{"formula": "YZn5", "sg": "P6/mmm", "xc": "DFT-r2SCAN", "square root of the mean-square Fermi velocity [×10⁶ m/s]": 0.80, "ħω_ln [meV]": 12, "α²F(ω)/ω-weighted RMS phonon energy [meV]": 15, "λ⟨ω²⟩ [meV²]": 85, "energy below which phonons contribute 50% of the EPC constant λ [meV]": 12, "maximum phonon energy [meV]": 34}
{"formula": "tetradymite-type Hf2PTe2", "sg": "R-3m", "xc": "DFT-r2SCAN", "square root of the mean-square Fermi velocity [×10⁶ m/s]": 0.70, "ħω_ln [meV]": 13, "α²F(ω)/ω-weighted RMS phonon energy [meV]": 18, "λ⟨ω²⟩ [meV²]": 130, "energy below which phonons contribute 50% of the EPC constant λ [meV]": 11, "maximum phonon energy [meV]": 44}